Computed values

When GdSi2 on Si(001), with segregated Ga is calculated with r2SCAN, the interface energy is 0.70 J/m².
When Cu4SbP10 (space group R3m, no. 160) is calculated with r2SCAN, the unscreened plasma energy of free electrons is 2.65 eV, the least unscreened plasma energy over polarisations is 2.00 eV, the lowest plasmon is 18.56 eV, the sunlight absorbed by an opaque piece is 60 %, the daylight through a 10 nm film is 34 % and the width of hyperbolic range is 0.00 eV.
When I-42d MgGeAs2(001) on Ima2 Sr2In2O5(100) is calculated with r2SCAN+rVV10 with HSE06 band edges, the valence offset (film less substrate) is 1.37 eV and the conduction offset (film less substrate) is 0.590 eV.
When LiPbGdSe3 (space group C2/m, no. 12) is calculated with r2SCAN+rVV10, the energy above hull is 41 meV/atom, the cohesive energy is 4.32 eV/atom, the density is 6.65 g/cm³ and the formation energy with spin-orbit coupling is -1.423 eV/atom.